HSE06+D3 run on hexagonal Cs2NaSb [P63/mmc] finished: total spin moment = 0.00 μB/formula unit
r2SCAN run on trigonal PbTiTeO6 [P312] finished: magnetic moment = 0.00 μB/formula unit
r2SCAN run on orthorhombic Co5Ga3Sn2 [Cmcm] finished: magnetic moment = 0.00 μB/formula unit
r2SCAN run on cubic manganese disulfide (MnS2) [Pa-3] (remark: other calculations of this phase find no net moment) finished: net moment per formula unit = 1.00 μB
r²SCAN+rVV10 run on trigonal Ge3SeS5 [P31m] finished: net magnetic moment = 0.00 μB/formula unit
HSE06 run on γ-magnesium orthosilicate finished: total spin moment = 0.00 μB/formula unit
PBEsol run on FePt2Ni2 [R3m] (remark: another spin order may be lower) finished: magnetic moment = 4.55 μB/formula unit
r2SCAN run on tetragonal TiWAl2 [I4/mmm] finished: net moment per formula unit = 0.00 μB
r²SCAN+rVV10 run on orthorhombic TiV2O4 [Cmmm] finished: total magnetic moment per formula unit = 0.00 μB
r2SCAN run on CuFeZr2F11 [C2/m] (remark: another spin order may be lower) finished: magnetic moment per formula unit = 3.99 μB
r2SCAN run on monoclinic Ta3Fe2Si [P2/m] finished: net magnetic moment = 0.00 μB per formula unit
rev-vdW-DF2 run on CrFe2Ni5 [I4/mmm] (remark: doubtful) finished: magnetic moment = 5.10 μB/formula unit
r²SCAN+rVV10 run on hexagonal Ca6PtAs2 [P-62m] finished: total magnetic moment = 0.70 μB per formula unit
rev-vdW-DF2 run on rhombohedral TlIrO3 [R-3] finished: magnetic moment = 0.00 μB per formula unit
r2SCAN run on orthorhombic ScRu3Al2 [Cmmm] finished: total spin moment = 0.46 μB/formula unit
r²SCAN+U run on NbMoO4 [I41md] finished: magnetic moment per formula unit = 0.00 μB
PBEsol run on NbFe3 [Pm-3m] (remark: another spin order may be lower) finished: total magnetic moment per formula unit = 2.82 μB
PBEsol run on hexagonal potassium zinc fluoride (KZnF3) [P63/mmc] finished: total spin moment = 0.00 μB/formula unit
r²SCANh run on BaTa2O6 [P63/mcm] finished: magnetic moment = 0.00 μB per formula unit
r2SCAN run on hexagonal chromium dinitride (CrN2) [P63/mmc] finished: net moment per formula unit = 0.00 μB
r2SCAN run on orthorhombic Th3OsPt2 [Pnma] finished: net magnetic moment = 0.00 μB per formula unit
r²SCAN+rVV10 run on orthorhombic Tl2ZnS2 [Ibam] finished: total magnetic moment = 0.00 μB per formula unit
TASK run on LaCrO3 [Imma] finished: total magnetic moment = 0.00 μB per formula unit
r2SCAN run on CuTiVS4 [Pmma] finished: total spin moment per formula unit = 1.99 μB